Computed values

| formula | space group | functional | result |
|---|---|---|---|
| tungsten osmium iron boride (WOsFeB2) | Pnnm | DFT (PBE) | unit cell volume 207.6 Å³; number of atoms in the cell 20; volume per atom 10.38 Å³ |
| ordered Hf0.6Zr0.4N | Immm | PET-OMat-S (machine-learned potential) | unit cell volume (20 atoms) 237.0 Å³ |